Computed values

Formula  Symmetry  Case  Theory  Remark  Result
La4PAsSb2  P2/m  +1% uniaxial strain along [001]  PET-OMat-S (machine-learned potential)  -  volume 31.8 Å³ per atom
Co1 Cu2 Mg2 Zn1  C2/m, No. 12  -  WC  -  density of states within about 0.4 eV of the Fermi level 0.598 states/eV per atom
Au2 Ca1 Mg1  P4/mmm, No. 123  -  HISS  -  lowest optical phonon at the zone centre (negative if imaginary) 59.14 cm⁻¹
C1 Hf2  R-3m, No. 166  -  r2SCAN  -  bulk modulus 141 GPa
Al4 Co1 Pt3 Y2  P-4m2, No. 115  -  r2SCAN  -  field gradient Vzz (Y) 3.21 ×10²¹ V/m²; field gradient's asymmetry (Y) 0.08; field gradient's asymmetry (Co) 0.00
AgCoO2  P63/mmc  F on O's site, site 4e at 0 0 0.09  r2SCAN with HSE06 band edges  further charges may be stable  unpaired electrons (charge +1) 0.00; unpaired electrons (charge 0) 1
Sb1 Te1  P-3m1, No. 164  -  r2SCAN+rVV10  -  percent change of axes for 1 percent of volume (a) 0.13; percent change of axes for 1 percent of volume (c) 0.73
Ag5 In4 Sr2  Fmmm, No. 69  -  r2SCAN  -  unscreened plasma energy of free electrons 3.62 eV; least unscreened plasma energy over polarisations 3.39 eV; lowest plasmon 8.82 eV; plasmonic quality −ε1/ε2 at 633 nm 0.48; sunlight absorbed by an opaque piece 35 %; daylight through a 10 nm film 25 %
Au1 La1 Pd1 Sn1  P-3m1, No. 164  -  r2SCAN  -  shear modulus 25.7 GPa; Young's modulus 70.2 GPa; Poisson ratio 0.37; density 10 g/cm³; hydrostatic bulk modulus 83.6 GPa; universal anisotropy index 0.80
Ni4 Ta1 Zn1  F-43m, No. 216  -  MACE-MPA-0 (machine-learned potential)  -  volume 12.3 Å³ per atom
Rb2 Re1 S4  Pnma, No. 62  -  r2SCAN+rVV10  -  sizes of spin moments (with spin-orbit coupling, Re) 0.43 μB; net spin moment (with spin-orbit coupling) 0.97 μB per formula unit
CaPd4Si3  P4/mmm  -  r2SCAN  -  states at the Fermi level per eV per atom of its element (Ca 3d) 0.43; states at the Fermi level per eV per atom of its element (Pd 4d) 0.38; states at the Fermi level per eV per atom of its element (Si 3p) 0.56
Hg1 Na2 Se1 Si1 Te3  Cm, No. 8  -  PET-OMat-S (machine-learned potential)  -  volume 32.3 Å³ per atom
glassy TiO2-SiO2-La2O3 (33 mol% SiO2 and 9.9 mol% La2O3, balance TiO2)  -  -  r2SCAN+rVV10  a learned potential made the glass; this method failed its lab check; its conductivities tend to be low  Allen-Feldman thermal conductivity (100 K) 0.422 W/(m K); Allen-Feldman thermal conductivity (150 K) 0.596 W/(m K); Allen-Feldman thermal conductivity (200 K) 0.722 W/(m K); Allen-Feldman thermal conductivity (250 K) 0.813 W/(m K); Allen-Feldman thermal conductivity (400 K) 0.969 W/(m K); Allen-Feldman thermal conductivity (500 K) 1.02 W/(m K)
Bi3 Pd12 Sn1  P4/mmm, No. 123  -  r2SCAN  -  resistivity times mean free path along worst axis 21.8 ×10⁻¹⁶ Ω m²
ordered Mg0.2Cd0.8Te  R3m, No. 160  -  r2SCAN+rVV10  -  electrons per atom (filled shells, Cd 4d) 10; band centre from the valence band top (filled shells, Cd 4d) -8.25 eV; electrons per atom (filled shells, Te 5s) 1.9; band centre from the valence band top (filled shells, Te 5s) -10.70 eV; electrons per atom (filled shells, Te 5p) 5.1; band centre from the valence band top (filled shells, Te 5p) -1.94 eV
Ba3Lu4O9  R3  +2.4% biaxial strain in the (10-10) plane, other dimensions held  PBEsol  doubtful: two programs disagree under PBEsol  energy relative to the unstrained cell 14.92 meV/atom
O1 P3 Sr3 Ta1  Pnma, No. 62  -  r2SCAN+rVV10  -  mean Bader basin volume (Sr) 19.7 Å³; mean Bader basin volume (Ta) 16.2 Å³; mean Bader basin volume (P) 38.8 Å³; mean Bader basin volume (O) 16.8 Å³
Ba2 Ca1 Cu1 F14 Ga2  C2/c, No. 15  -  HSE06  -  sizes of the largest moments within atomic spheres (Cu) 0.82 μB
Pd2AuBi2  P4/mbm  -  r2SCAN  -  states at Fermi level with spin-orbit coupling 0.43 per eV per atom
Cs1 Rb1 Se1 Sn1 Te2  C2/m, No. 12  -  r2SCAN+rVV10  -  energy above hull 30 meV/atom; cohesive energy 3.04 eV/atom; density 4.31 g/cm³; formation energy with spin-orbit coupling -0.910 eV/atom
CH4O2N2  P2_12_12_1, No. 19  -  r2SCAN+rVV10  -  mean electron effective mass 2.60 electron masses
Bi2 O5 Ti1  Cmc2_1, No. 36  -  r2SCAN+rVV10  -  hole mass in the heaviest direction 6.00 mₑ; holes' distance to the next band at their edge 0.28 eV; holes' least distance to the next band, among the states near their edge 0.16 eV; distance from the holes' edge to the other spin's 0.00 eV
Ga3 Zn4  Immm, No. 71  -  r2SCAN  elastically unstable  density 7.15 g/cm³